{"compound": "ferroelectric orthorhombic ZrO2(100)/CaMnO3(010) stack", "method": "r2SCAN+rVV10 with HSE06 band edges", "ΔEv (ZrO2 relative to CaMnO3) [eV]": -1.40, "ΔEc (ZrO2 relative to CaMnO3) [eV]": 2.19}
{"compound": "F-43m InSb(110) on C2/c SrAl4O7(001)", "method": "r2SCAN+rVV10 with HSE06 band edges", "ΔEv (InSb relative to SrAl4O7) [eV]": 2.99, "ΔEc (InSb relative to SrAl4O7) [eV]": -2.51}
{"compound": "P21/c ZrO2(110) on R3c LiNbO3(11-20)", "method": "r2SCAN+rVV10 with HSE06 band edges", "ΔEv (ZrO2 relative to LiNbO3) [eV]": 0.42, "ΔEc (ZrO2 relative to LiNbO3) [eV]": 0.58}
{"compound": "Fm-3m Na2S(110) on Pnma GeS(001)", "method": "r2SCAN+rVV10 with HSE06 band edges", "ΔEv (Na2S relative to GeS) [eV]": -1.28, "ΔEc (Na2S relative to GeS) [eV]": 0.62}
{"compound": "BeTe(110)/AlInP2(112) [zincblende (110)] stack", "method": "HSE06", "remark": "not checked against measurements", "ΔEv (BeTe relative to AlInP2) [eV]": 0.47, "ΔEc (BeTe relative to AlInP2) [eV]": 0.67}
{"compound": "Pmn21 Cu2MgSiSe4(010) on I-42d CuInS2(101), fit 2", "method": "r2SCAN+rVV10 with HSE06 band edges", "ΔEv (Cu2MgSiSe4 relative to CuInS2) [eV]": -0.00470, "ΔEc (Cu2MgSiSe4 relative to CuInS2) [eV]": 0.923}
{"compound": "Bi2Se3(0001)/K2SO4(100) stack", "method": "r2SCAN+rVV10 with HSE06 band edges", "ΔEv (Bi2Se3 relative to K2SO4) [eV]": 0.544, "ΔEc (Bi2Se3 relative to K2SO4) [eV]": -6.82}
{"compound": "RbF(100)/Ba3P2O8(0001) stack", "method": "r2SCAN+rVV10 with HSE06 band edges", "ΔEv (RbF relative to Ba3P2O8) [eV]": -2.11, "ΔEc (RbF relative to Ba3P2O8) [eV]": -1.42}
{"compound": "P213 ZrOS(110) on Pnma LaGaO3(100)", "method": "r2SCAN+rVV10 with HSE06 band edges", "ΔEv (ZrOS relative to LaGaO3) [eV]": 1.72, "ΔEc (ZrOS relative to LaGaO3) [eV]": -0.30}
{"compound": "CdSnAs2(110)/AgInSe2(110) stack", "method": "r2SCAN+rVV10 with dielectric-dependent hybrid r2SCAN band edges", "remark": "not checked against measurements", "ΔEv (CdSnAs2 relative to AgInSe2) [eV]": 0.58, "ΔEc (CdSnAs2 relative to AgInSe2) [eV]": -0.27}
{"compound": "BeO(10-10)/BaAl2O4(0001) stack", "method": "r2SCAN+rVV10 with HSE06 band edges", "ΔEv (BeO relative to BaAl2O4) [eV]": 0.00125, "ΔEc (BeO relative to BaAl2O4) [eV]": 3.96}
{"compound": "Fm-3m SnTe(111) on Pnma BaSi2O5(100)", "method": "r2SCAN+rVV10 with HSE06 band edges", "ΔEv (SnTe relative to BaSi2O5) [eV]": 4.17, "ΔEc (SnTe relative to BaSi2O5) [eV]": -2.26}
{"compound": "Ca2SnO4(010)/CoAl2O4(111) stack", "method": "r2SCAN+rVV10 with HSE06 band edges", "ΔEv (Ca2SnO4 relative to CoAl2O4) [eV]": -0.345, "ΔEc (Ca2SnO4 relative to CoAl2O4) [eV]": -0.958}
{"compound": "ZnSe(110)/Si(110) stack, coincidence cell 3", "lab value": "the interface of Si with ZnSe: valence band offset 1.25 eV (Si's edge is the higher, Si overlayer on f substrate, photoemission), conduction band offset 0.22 eV (ZnSe's edge is the higher, amorphous Si on cleaved ZnSe, photoemission)", "method": "r2SCAN+rVV10 with HSE06 band edges", "ΔEv (ZnSe relative to Si) [eV]": -1.07, "ΔEc (ZnSe relative to Si) [eV]": 0.155}
{"compound": "FeAs2(010)/SnO2(100) stack", "method": "r2SCAN+rVV10 with HSE06 band edges", "ΔEv (FeAs2 relative to SnO2) [eV]": 2.22, "ΔEc (FeAs2 relative to SnO2) [eV]": 0.691}
{"compound": "CdZnTe2(112) [zincblende (110)]/ZnSnSb2(110) stack, coincidence cell 2", "method": "HSE06", "remark": "not checked against measurements", "ΔEv (CdZnTe2 relative to ZnSnSb2) [eV]": -0.76, "ΔEc (CdZnTe2 relative to ZnSnSb2) [eV]": 0.41}
{"compound": "LiNbO3(11-20)/LaCuO2(11-20) stack", "method": "r2SCAN+rVV10 with HSE06 band edges", "ΔEv (LiNbO3 relative to LaCuO2) [eV]": -2.03, "ΔEc (LiNbO3 relative to LaCuO2) [eV]": -0.81}
{"compound": "cubic CuI(100)/InGaAs2(001) [zincblende (100)] stack, coincidence cell 4", "method": "r2SCAN+rVV10", "remark": "not checked against measurements", "ΔEv (CuI relative to InGaAs2) [eV]": 0.64, "ΔEc (CuI relative to InGaAs2) [eV]": 1.94}
{"compound": "CsF(100)/PbSe(100) stack, coincidence cell 2", "method": "r2SCAN+rVV10 with HSE06 band edges", "ΔEv (CsF relative to PbSe) [eV]": -4.47, "ΔEc (CsF relative to PbSe) [eV]": 2.56}
{"compound": "CdTe(110)/NaCl(100) stack", "method": "r2SCAN+rVV10 with HSE06 band edges", "ΔEv (CdTe relative to NaCl) [eV]": 2.18, "ΔEc (CdTe relative to NaCl) [eV]": -3.21}
{"compound": "CuGaS2(110)/Sc2Se3(001) stack", "method": "r2SCAN+rVV10 with HSE06 band edges", "ΔEv (CuGaS2 relative to Sc2Se3) [eV]": -0.0918, "ΔEc (CuGaS2 relative to Sc2Se3) [eV]": 0.843}
{"compound": "P-421m BaSe3(001) on Fd-3m Y2Ti2O7(100)", "method": "r2SCAN+rVV10 with HSE06 band edges", "ΔEv (BaSe3 relative to Y2Ti2O7) [eV]": 2.20, "ΔEc (BaSe3 relative to Y2Ti2O7) [eV]": -0.45}
{"compound": "F-43m CdS(110) on I-42d AgInSe2(110)", "method": "r2SCAN+rVV10", "remark": "not checked against measurements", "ΔEv (CdS relative to AgInSe2) [eV]": -0.95, "ΔEc (CdS relative to AgInSe2) [eV]": 0.22}
{"compound": "monoclinic HfZrO4(10-2) [ferroelectric hafnia (210)]/BiTaO4(010) stack", "method": "r2SCAN+rVV10 with HSE06 band edges", "ΔEv (HfZrO4 relative to BiTaO4) [eV]": -0.27, "ΔEc (HfZrO4 relative to BiTaO4) [eV]": 1.23}